Calculated properties

BaCoSi₂ [R-3m, #166] | r2SCAN meta-GGA | mean Bader charge (Ba) 1.11 e | mean Bader charge (Co) -0.71 e | mean Bader charge (Si) -0.20 e